Compound	Functional	Remark	Result
tetragonal CoSn₂(101)/A15 W(100) interface	r2SCAN+rVV10	-	work of separation 3.42 J/m²; shortest distance across 2.51 Å; contact potential -0.75 eV
CoAl(110)/Ta₂C(0001) interface	r2SCAN+rVV10	-	work of separation 4.95 J/m²; work of adhesion (at most twice the metal's surface energy) 4.95 J/m²; contact angle 32 degrees; spacing 2.21 Å
cubic LaMg₂(111)/α-B₆O(0001) interface	r2SCAN+rVV10	this method failed a lab check: work of separation	work of separation 3.26 J/m²
R-3c IrF3(01-12) on C2/c Ta2O5(100)	r2SCAN+rVV10	-	work of separation 1.55 J/m²; shortest distance across 1.99 Å; interface dipole 1.45 eV
Ga(010)/Nb-ended NbB₂(0001) interface	r2SCAN+rVV10	-	work of separation 3.70 J/m²; work of adhesion (at most twice the metal's surface energy) 2.64 J/m²; contact angle 0 degrees; spacing 2.11 Å
tetragonal MgH₂(100)/monoclinic B₄C(010) interface	r2SCAN+rVV10	-	work of separation 3.03 J/m²; shortest distance across 1.19 Å; interface dipole 0.32 eV
trigonal La₂O₂S(01-11)/orthorhombic SrHfO₃(001) interface	r2SCAN+rVV10	-	work of separation 1.30 J/m²; shortest distance across 2.03 Å; interface dipole -0.79 eV
tetragonal NbRu(111)/columbite-type MgNb₂O₆(100) interface	r2SCAN+rVV10	this method failed a lab check: work of separation	work of separation 1.83 J/m²
TiAl3-type NbGa₃(112)/orthorhombic Pd₃B(010) interface	r2SCAN+rVV10	-	work of separation 3.22 J/m²; shortest distance across 2.43 Å; contact potential -0.08 eV
tetragonal Ba₂SnO₄(001)/trigonal La₂O₂S(0001) interface	r2SCAN+rVV10	-	work of separation 0.54 J/m²; shortest distance across 2.64 Å; interface dipole -1.10 eV
rhombohedral KYS₂(0001)/rhombohedral RbErS₂(0001) interface, coincidence cell 2	r2SCAN+rVV10	-	work of separation 1.34 J/m²; shortest distance across 3.22 Å; interface dipole 0.291 eV
orthorhombic CaTiO₃(100)/B3 AlSb(110) interface	r2SCAN+rVV10	-	work of separation 0.889 J/m²; shortest distance across 1.76 Å; interface dipole -0.558 eV